First-principles data

* Al(100)/MgBe2N2(10-11) interface: r²SCAN+rVV10 (remark: this method failed a lab check: work of separation) work of interfacial separation 0.638 J/m2
* DyH2(111)/Si3Ge(112) [diamond structure (110)] interface: r²SCAN+rVV10 (remark: this method failed a lab check: work of separation) work of interfacial separation 2.22 J/m2
* film of Pt3Sn(111) on W-terminated WC(0001): r²SCAN+rVV10 (remark: this method failed its lab check) work of separation (WoS) 4.80 J/m2, work of adhesion (capped at twice the metal surface energy) 3.42 J/m2, contact angle (CA) 0 deg
* Ta2B(101)/Bi2Te2Se(0001) interface: r²SCAN+rVV10 (remark: this method failed a lab check: work of separation) work of interfacial separation 2.00 J/m2
* ferroelectric orthorhombic ZrO2(110)/Se(10-10) interface: r²SCAN+rVV10 work of interfacial separation 0.55 J/m2, shortest distance across the interface 2.29 Å, interface dipole -0.47 eV
* MnS(100)/ScAlN2(010) [wurtzite (10-10)] interface: r²SCAN+rVV10 work of interfacial separation 1.53 J/m2, shortest distance across the interface 1.95 Å, interface dipole 1.36 eV
* α-W(110)/Zr3Si(110) interface: r²SCAN+rVV10 work of interfacial separation 4.69 J/m2, shortest distance across the interface 2.45 Å, work function difference (film minus the substrate) 1.38 eV
* Ir(111)/MnAl(101) interface: r²SCAN+rVV10 work of interfacial separation 5.19 J/m2, shortest distance across the interface 2.59 Å, work function difference (film minus the substrate) 0.91 eV
* film of Ag(111) on Mo2N(101): r²SCAN+rVV10 work of separation (WoS) 1.92 J/m2, work of adhesion (capped at twice the metal surface energy) 1.92 J/m2, contact angle (CA) 56.6 deg, equilibrium interface separation deq 2.14 Å
* HfMo2(110)/PtSi(101) interface, coincidence cell 2: r²SCAN+rVV10 work of interfacial separation 4.30 J/m2, shortest distance across the interface 2.42 Å, work function difference (film minus the substrate) -1.37 eV
* Al4C3(0001)/Cu2O(111) interface: r²SCAN+rVV10 work of interfacial separation 1.67 J/m2, shortest distance across the interface 1.84 Å, interface dipole -0.900 eV
* Sr2B2O5(101)/Y3GaO6(110) interface: r²SCAN+rVV10 work of interfacial separation 1.51 J/m2, shortest distance across the interface 2.34 Å, interface dipole -2.00 eV
* SrF2(111)/CaSO4(100) interface: r²SCAN+rVV10 work of interfacial separation 0.609 J/m2, shortest distance across the interface 2.11 Å, interface dipole -0.00887 eV
* K3OI(100)/AgAlTe2(110) interface: r²SCAN+rVV10 work of interfacial separation 1.16 J/m2, shortest distance across the interface 1.69 Å, interface dipole -2.63 eV
* I41/amd Sn(100) on Pm-3m NiAl(110), fit 2: r²SCAN+rVV10 work of interfacial separation 1.70 J/m2, shortest distance across the interface 2.56 Å, work function difference (film minus the substrate) -0.859 eV
* cubic HfO2(111)/YPO4(100) interface: r²SCAN+rVV10 work of interfacial separation 1.34 J/m2, shortest distance across the interface 2.07 Å, interface dipole -0.37 eV